Calculated properties

1. amorphous (SiO2)0.802(La2O3)0.12(Al2O3)0.078: r2SCAN+rVV10 (remark: a learned potential made the glass) S_vib(300 K) 1.97 k_B per atom, ZPVE 93.4 meV/atom
2. amorphous Fe90Nb5Ta5: DFT-r2SCAN (remark: a learned potential made the glass; some cells are partly ordered) S_vib(300 K) 3.60 k_B per atom, ZPVE 36.4 meV/atom
3. amorphous Si0.42Al0.23Zr0.23B0.12O0.838N0.658: r2SCAN+rVV10 (remark: a learned potential made the glass) S_vib(300 K) 1.62 k_B per atom, ZPVE 98.3 meV/atom
4. amorphous Co50Fe21Al17Nb12: DFT-r2SCAN (remark: a learned potential made the glass; some cells are partly ordered) S_vib(300 K) 3.52 k_B per atom, ZPVE 38.0 meV/atom
5. amorphous (La2O3)0.316(HfO2)0.579(ZrO2)0.105: r2SCAN+rVV10 (remark: a learned potential made the glass) S_vib(300 K) 2.78 k_B per atom, ZPVE 58.7 meV/atom
6. amorphous Si57B43 (at.%, 2.171 g/cm3): r2SCAN+rVV10 (remark: a learned potential made the glass) S_vib(300 K) 1.92 k_B per atom, ZPVE 78.7 meV/atom
7. amorphous (SnO2)0.834(Ga2O3)0.07(ZnO)0.096: r2SCAN+rVV10 (remark: a learned potential made the glass) S_vib(300 K) 2.37 k_B per atom, ZPVE 68.5 meV/atom
8. amorphous Ge15P12Se73: r2SCAN+rVV10 (remark: a learned potential made the glass) S_vib(300 K) 4.75 k_B per atom, ZPVE 30.2 meV/atom
9. amorphous (SiO2)0.817(Al2O3)0.183: r2SCAN+rVV10 (remark: a learned potential made the glass; the cells have voids) S_vib(300 K) 1.71 k_B per atom, ZPVE 101 meV/atom
10. amorphous B45C37H18 at 2.397 g/cm³: r2SCAN+rVV10 (remark: a learned potential made the glass; the glass is under strong stress) S_vib(300 K) 0.689 k_B per atom, ZPVE 168 meV/atom
11. amorphous Ga20Ge50S30 (at.%): r2SCAN+rVV10 (remark: a learned potential made the glass) S_vib(300 K) 3.90 k_B per atom, ZPVE 35.6 meV/atom
12. amorphous (HfO2)0.726(Ta2O5)0.274: r2SCAN+rVV10 (remark: a learned potential made the glass) S_vib(300 K) 2.45 k_B per atom, ZPVE 69.7 meV/atom